Calculated properties

NH4NaNi3(P2O7)2·2H2O (C2/c) / r2SCAN+U / energy above hull: 0.0 meV/atom / density: 3.03 g/cm³
Ba2AgCuTe2F2 (P-4m2) / DFT-r2SCAN / energy above hull: 22 meV/atom / cohesive energy: 4.29 eV/atom / density: 6.36 g/cm³ / formation energy with spin-orbit coupling: -2.142 eV/atom
Li4Er3TmS8 (R-3m) / DFT-r2SCAN / energy above hull: 0.0 meV/atom / density: 4.99 g/cm³
SrVSiO5 (C2/c) / r2SCAN+U / energy above hull: 11 meV/atom / density: 4.31 g/cm³
WMoSeS3 (P3m1) / r2SCAN+rVV10 / energy above hull: 10 meV/atom / cohesive energy: 5.27 eV/atom / density: 6.73 g/cm³ / formation energy with spin-orbit coupling: -0.872 eV/atom
Mg5FeO6 (C2/m) / r2SCAN+U / energy above hull: 10 meV/atom / density: 4.00 g/cm³
SrCa2TeO6 (R-3) / DFT-r2SCAN / energy above hull: 87 meV/atom / cohesive energy: 5.06 eV/atom / density: 4.55 g/cm³ / formation energy with spin-orbit coupling: -2.525 eV/atom
Ba2PaWO6 (Fm-3m) / r2SCAN+U / energy above hull: 78 meV/atom / density: 8.31 g/cm³
Mg5MnCl12 (C2/m) / r2SCAN+U+rVV10 / energy above hull: 1 meV/atom / density: 2.50 g/cm³
Fr3TeF8 (I-42m) / DFT-r2SCAN / energy above hull: 14 meV/atom / density: 6.24 g/cm³ / formation energy with spin-orbit coupling: -2.516 eV/atom
RbPuSnTe3 (P2_1/m) / r2SCAN+rVV10 / energy above hull: 24 meV/atom / cohesive energy: 3.62 eV/atom / density: 5.87 g/cm³ / formation energy with spin-orbit coupling: -1.018 eV/atom
Nb2PS10 (P21212) / r2SCAN+rVV10 / energy above hull: 0.0 meV/atom / cohesive energy: 4.37 eV/atom / density: 2.76 g/cm³
C20H22CuN4O8 (P-1) / r2SCAN+rVV10 / energy above hull: 159 meV/atom / cohesive energy: 4.96 eV/atom / density: 1.78 g/cm³
NaBa4F10 (C2/m) / DFT-r2SCAN / energy above hull: 12 meV/atom / cohesive energy: 4.93 eV/atom / density: 4.57 g/cm³
Ag2PdF7 (C2/c) / DFT-r2SCAN / energy above hull: 63 meV/atom / cohesive energy: 2.95 eV/atom / density: 4.95 g/cm³
CaSnSe2 (R-3m) / r2SCAN+rVV10 / energy above hull: 73 meV/atom / cohesive energy: 4.11 eV/atom / density: 4.91 g/cm³ / formation energy with spin-orbit coupling: -1.327 eV/atom